Crystal; Space group; Case; Method; Result
YCu2B2C; I4/mmm; -; DFT (r2SCAN); "unscreened Drude plasma frequency ħω_p 5.14 eV; smallest principal Drude plasma energy ħω_p 4.51 eV; lowest bulk plasmon energy 18.06 eV; solar-weighted absorptance of an optically thick sample 46 %; T_vis of a 10 nm film 39 %; width of the hyperbolic frequency range 0.00 eV"
KNaPu₂Br₈; P2/m, #10; -; r²SCAN+U; Pu spin moment magnitude (with SOC) 4.63 μB
Ba₈Rh₃Pt; R-3m, #166; -; r²SCAN+rVV10; "imaginary part of the dielectric constant due to interband transitions at 0.5 eV 7.4; imaginary part of the dielectric constant due to interband transitions at 0.75 eV 13; imaginary part of the dielectric constant due to interband transitions at 1 eV 16; imaginary part of the dielectric constant due to interband transitions at 1.25 eV 13; imaginary part of the dielectric constant due to interband transitions at 1.5 eV 13; imaginary part of the dielectric constant due to interband transitions at 2 eV 11"
Ba₃ZrTi₂O₉; Amm2, #38; -; AK13; calculated band-gap energy 2.56 eV
Ag₃TaS₃Te; R3m, #160; -; DFT (PBEsol); bulk elastic modulus 27 GPa
Hf₄Ni₄BiSb₃; Fmm2, #42; -; PBEsol+DMFT; calculated band-gap energy 0.00 eV
Ti₃NbRu; R3m, #160; -; hybrid DFT (HSE06); E_f -0.36 eV atom⁻¹
tetragonal BaSrTi₂O₆(110) [perovskite (100)] on top of tetragonal ZnGeAs₂(100); -; -; r²SCAN+rVV10; "work of interfacial separation 1.20 J m-2; minimum interfacial distance 1.79 Å; interface dipole 0.03 eV"
CaAuZn₄; Cmcm, #63; -; DFT (r2SCAN); "principal component of the electric field gradient at the calcium site 1.95 ×10²¹ V/m²; EFG asymmetry (Ca) 0.72; size of the Ca NMR quadrupolar coupling CQ 1.92 MHz; highest NQR transition frequency for Ca 0.389 MHz"
Y₄Zn₃In; R-3m, #166; -1% equibiaxial strain in (11-20); DFT (r2SCAN); "cell length c 24.86 Å; density 5.925 g/cm3; average nearest-neighbour interatomic distance 3.020 Å; shortest Zn–neighbor distance in the first coordination shell 2.998 Å; longest Zn bond length in the first coordination shell 3.613 Å; strain perpendicular to the (11-20) plane 0.589 %"
YRh₄Sn₆; I-42m, #121; -; DFT (r2SCAN); "imaginary part of the dielectric constant due to interband transitions at 0.5 eV 35; imaginary part of the dielectric constant due to interband transitions at 0.75 eV 26; imaginary part of the dielectric constant due to interband transitions at 1 eV 15; imaginary part of the dielectric constant due to interband transitions at 1.25 eV 12; imaginary part of the dielectric constant due to interband transitions at 1.5 eV 13; imaginary part of the dielectric constant due to interband transitions at 2 eV 19"
SrSbAsO₆; P312, #149; 600 K; DFT (r2SCAN); "third-order anharmonic force in classically sampled thermal configurations as a percent of the harmonic force 17; percentage of the inverse lifetime of heat-carrying phonons due to four-phonon collisions 9; percentage contribution of tunneling to thermal conductivity 7"
Pd2PtCd; Cmmm; -; DFT (r2SCAN); "shortest Pd–Cd bond length 2.79 Å; shortest Pd–Pt bond length 2.79 Å"
Mn₃CoIr₁₂; P4/mmm, #123; -; DFT (r2SCAN); "D(EF) with spin-orbit interaction 0.84 per eV per atom; cohesive energy Ec including the spin-orbit interaction 5.86 eV atom⁻¹"
monolayer PtSe2 on Ir(111); -; -; r²SCAN+rVV10; "Wad (unrelaxed) 1.646 J m-2; interfacial spacing 2.319 Å; contact work function 5.632 eV; vacuum level shift on adding the 2D layer -0.538 eV"
MgMoO₄·H₂O; P-1, #2; H-site vacancy, atomic position 2i: 0.42, 0.91, 0.81; hybrid DFT (HSE06); "ε(+2/+1) − Ev 0.76 eV; Ec − ε(+2/+1) 4.93 eV; ε(+1/0) − Ev 1.98 eV; Ec − ε(+1/0) 3.71 eV; ε(0/−1) − Ev 2.23 eV; Ec − ε(0/−1) 3.46 eV"